Simulation summary

At the r²SCAN+rVV10 level, CsCuAm<sub>2</sub>Se<sub>4</sub> [Cmcm, #63] shows an abs(C<sub>Q</sub>) for Cu of 9.61 MHz and a highest zero-field quadrupole resonance frequency of the Cu nuclei of 5.23 MHz.

At the r2SCAN meta-GGA level, LiNbAs<sub>2</sub>O<sub>7</sub> [P1, #1] shows an abs(C<sub>Q</sub>) for Nb of 56.0 MHz and a highest zero-field quadrupole resonance frequency of the Nb nuclei of 9.23 MHz.

According to r2SCAN meta-GGA, Hf2Pd2Au [Cmcm] has an abs(C<sub>Q</sub>) for Pd of 67.7 MHz and a highest zero-field quadrupole resonance frequency of the Pd nuclei of 20.2 MHz.

According to r²SCAN+rVV10, triclinic RbK2SbBr8 [P-1] has an abs(C<sub>Q</sub>) for K of 2.19 MHz, a highest zero-field quadrupole resonance frequency of the K nuclei of 1.19 MHz, an electric field gradient (EFG) V<sub>zz</sub> at antimony nuclei of -6.80 ×10²¹ V/m², an EFG asymmetry parameter η at the Sb site of 0.99, an abs(C<sub>Q</sub>) for Sb of 89.2 MHz and a highest zero-field quadrupole resonance frequency of the Sb nuclei of 23.6 MHz.